First-principles data

Task: estimate the G0W0@r2SCAN, with spin-orbit coupling where it matters, averaged at 300 K, over all directions result for In2GeTe (space group I-42d, #122).
Answer: average electron effective mass m_e* from G0W0 0.03 m₀

Task: estimate the G0W0@r2SCAN, with spin-orbit coupling where it matters, averaged at 300 K, over all directions result for MgZnSi2P4 (space group I-4).
Answer: average electron effective mass m_e* from G0W0 0.381 m₀